Simulation summary

According to PET-OMAD-S (machine-learned potential), TiNb in No. 227 has a minimum optical phonon frequency ω_min at the Γ point (imaginary modes negative) of 112.2 cm⁻¹, a linear CTE α_avg (300 K) of 12.66 ×10⁻⁶ K⁻¹, a Grüneisen γ(300 K) of 1.946, an isobaric heat capacity Cp at T = 300 K of 49.10 J/(mol K) and a 298.15 K entropy of 78.26 J/(mol K). At the r2SCAN+U+rVV10 level, MnAmI6 in No. 12 shows an energy above the convex hull of 93 meV per atom, an electronic DOS g(EF) of 0.38 per eV per atom, an unrenormalized Sommerfeld coefficient γ0 of 7.28 mJ/(mol K²), a theoretical density of 5.51 g cm⁻³ and a formation energy with SOC of -0.917 eV per atom. According to r2SCAN meta-GGA, Ni7In2GaAs2 in No. 12 has an energy above the convex hull of 102 meV per atom, an E_coh of 4.01 eV per atom, an electronic DOS g(EF) of 0.37 per eV per atom, an unrenormalized Sommerfeld coefficient γ0 of 10.4 mJ/(mol K²) and a theoretical density of 8.20 g cm⁻³. According to r2SCAN meta-GGA, ScZrCoPt in No. 216 has an energy above the convex hull of 70 meV per atom, an E_coh of 5.78 eV per atom, an electronic DOS g(EF) of 0.57 per eV per atom, an unrenormalized Sommerfeld coefficient γ0 of 5.36 mJ/(mol K²), a theoretical density of 9.33 g cm⁻³ and a formation energy with SOC of -0.748 eV per atom. According to r2SCAN meta-GGA, SrLaRh2Al4 in No. 38 has an energy above the convex hull of 40 meV per atom, an E_coh of 4.62 eV per atom, an electronic DOS g(EF) of 0.46 per eV per atom, an unrenormalized Sommerfeld coefficient γ0 of 8.64 mJ/(mol K²) and a theoretical density of 5.30 g cm⁻³. At the r2SCAN+rVV10 level, a-Si0.46Te0.54 (remark: a learned potential made the glass) shows a vibrational contribution to the entropy at 300 K of 4.43 k_B per atom and a vibrational zero-point energy of 36.3 meV per atom. According to r2SCAN meta-GGA, Ni3Cu3Al2 in Pmmm has an energy above the convex hull of 24 meV per atom, an E_coh of 4.44 eV per atom, an electronic DOS g(EF) of 0.30 per eV per atom, an unrenormalized Sommerfeld coefficient γ0 of 5.60 mJ/(mol K²) and a theoretical density of 7.66 g cm⁻³. According to r2SCAN, harmonic, at constant volume, Zn2Ti3O8 in No. 81 has a lattice specific heat at 298 K in the harmonic approximation (r2SCAN) of 239 J/(mol K). According to PET-MAD, harmonic, on a structure that the potential relaxed and DFT didn't, Ba3HfSe5 in C2/c has an ω_upper/ω_lower of the lowest phonon gap (MLIP, 1 if none) of 1, a zero-point energy from a machine-learned potential of 19.8 meV per atom and a harmonic lattice entropy at 298 K from ML force field phonons of 403.2 J/(mol K). According to r2SCAN meta-GGA, Mg2HfPt3 in No. 164 has an E_coh of 5.47 eV per atom, an electronic DOS g(EF) of 0.43 per eV per atom, an unrenormalized Sommerfeld coefficient γ0 of 6.12 mJ/(mol K²), a theoretical density of 13.51 g cm⁻³ and a formation energy with SOC of -0.967 eV per atom. According to r2SCAN meta-GGA, ZrMnFeSi2 in I-4m2 has an energy above the convex hull of 0.0 meV per atom, an E_coh of 5.19 eV per atom, an electronic DOS g(EF) of 0.45 per eV per atom, an unrenormalized Sommerfeld coefficient γ0 of 5.25 mJ/(mol K²) and a theoretical density of 5.96 g cm⁻³. At the r2SCAN meta-GGA level, ZrNb2Ir in No. 216 shows an energy above the convex hull of 108 meV per atom, an E_coh of 6.84 eV per atom, an electronic DOS g(EF) of 0.68 per eV per atom, an unrenormalized Sommerfeld coefficient γ0 of 6.44 mJ/(mol K²), a theoretical density of 11.13 g cm⁻³ and a formation energy with SOC of -0.429 eV per atom.